compound	space group	case	method	remark	result
YIrAs	I4₁md	-	r2SCAN meta-GGA	-	spectral reflectance R(λ) at 450 nm 41 %; spectral reflectance R(λ) at 550 nm 49 %; spectral reflectance R(λ) at 633 nm 46 %; spectral reflectance R(λ) at 650 nm 47 %
WMoSe₃S	P-6m2	at T = 600 K	r²SCAN+rVV10	-	median v_g of heat-carrying phonons along the κ_max direction 2.4 km/s; κ-weighted median phonon lifetime for transport along the most conductive direction 25 ps
Ba₂MgPt₃Ge₄	P-4m2	-	r2SCAN meta-GGA	-	σ_abs/V for a small spherical nanoparticle in water at λ = 400–700 nm 26 μm²/μm³; σ_abs/V for a small spherical nanoparticle in water at λ = 700–1350 nm 7.0 μm²/μm³
La₃Cu	P4/mmm	(110) slab, slab thickness = 10.3 Å	HSE06 hybrid DFT	-	electron work function 2.74 eV
CaBiMn₂O₆	Pmn2₁	-	r²SCAN+U	-	elastic stiffness constant C55 92.4 GPa; elastic stiffness constant C66 104 GPa
monoclinic MoO₂(100)/trigonal GeO₂(10-10)	-	-	r²SCAN+rVV10	-	shortest distance across the interface 1.76 Å
C₁₈H₈N₄S₂	C2/m	-	r²SCAN+D3(BJ)-ATM	-	calculated smallest direct gap 0.849 eV
Ba₈Rh₂N	C2/m	-	r²SCAN+rVV10	-	centre-to-centre layer separation in the crystal 7.30 Å; min. interlayer contact length 4.20 Å
AgCuAl₂Se₂Te₂	C2	-	DFT (PBEsol)	-	hole effective mass m_h* harmonically averaged over directions 0.289 m_e
AgCuIn₂Te₂Se₂	C2	holes in the valence band	HSE06 with spin–orbit coupling	-	Seebeck coefficient at 300 K and a carrier concentration of 1e+18 cm⁻³ 394 μV/K; Seebeck coefficient at 300 K and a carrier concentration of 1e+19 cm⁻³ 216 μV/K; Seebeck coefficient at 300 K and a carrier concentration of 1e+20 cm⁻³ 102 μV/K; Seebeck coefficient at 300 K and a carrier concentration of 1e+21 cm⁻³ 38 μV/K
Y₂Se₂S	Cmcm	at T = 300 K	r2SCAN meta-GGA	-	frequency at 50% cumulative lattice thermal conductivity 73 cm-1; frequency at 90% cumulative lattice thermal conductivity 199 cm-1
FePdPtAu	P4mm	-	r2SCAN meta-GGA	-	elastic stiffness constant C11 239 GPa; elastic stiffness constant C12 140 GPa; elastic stiffness constant C13 170 GPa; elastic stiffness constant C33 218 GPa; elastic stiffness constant C44 69.4 GPa; elastic stiffness constant C66 49.4 GPa
AlGeO3	P-31m	Ge vacancy, in the growth that favours it most	r²SCAN with HSE06 band edges	-	formation energy at the VBM for charge state +3 6.76 eV; formation energy at the VBM for charge state +2 6.53 eV; formation energy at the VBM for charge state +1 6.43 eV; formation energy at the VBM for charge state 0 8.06 eV; formation energy at the VBM for charge state -3 14.48 eV
DyAl₂Si₂	P-3m1	-	r2SCAN meta-GGA	-	bare intraband plasma frequency ħω_p 4.76 eV; minimum principal-axis bare plasma energy ħω_p,min 1.68 eV; energy of the lowest plasmon mode 15.65 eV; solar absorptance α_s (opaque) 48 %; fraction of daylight transmitted by a 10-nm-thick film 27 %; spectral width of the indefinite-permittivity range 0.61 eV
TlHoTe₂	R-3m	-	r²SCAN+rVV10	4f levels left out	calculated direct band gap 1.64 eV; calculated electronic band gap E_g with SOC included 0.61 eV; calculated minimum vertical band gap in the presence of SOC 1.43 eV
CeNi₂P₂	I4/mmm	-	r2SCAN meta-GGA	-	spectral reflectance R(λ) at 450 nm 41 %; spectral reflectance R(λ) at 550 nm 47 %; spectral reflectance R(λ) at 633 nm 55 %; spectral reflectance R(λ) at 650 nm 56 %